* B₂NP (P6̄m2): DFT (LDA) cell volume 51.82 Å³, number of atoms in the cell 4
* HfSi₂O₆ (C222): DFT-PBEsol cell volume 309.6 Å³, number of formula units Z 2
* SrCdAl₄ (Cmmm): HISS cell volume (Z = 2) 268.9 Å³, volume per atom 22.41 Å³
* SrAl4 (I4/mmm): DFT-r2SCAN cell volume (Z = 2) 222.3 Å³
* ScBAl₂N₄ (P4̄2m): DFT-PBE cell volume (8 atoms) 82.01 Å³, volume per atom 10.25 Å³
* face-centered cubic Ru: DFT-PBEsol cell volume (4 atoms) 54.10 Å³
* Sr₂GaO₄ (I4/mmm): rMS-RPBEl cell volume (Z = 2) 198.5 Å³
* SrLa₂ZrO₆ (R3̄): SevenNet-l3i5 (machine-learned potential) cell volume (hexagonal axes) 496.3 Å³, number of atoms in the cell 30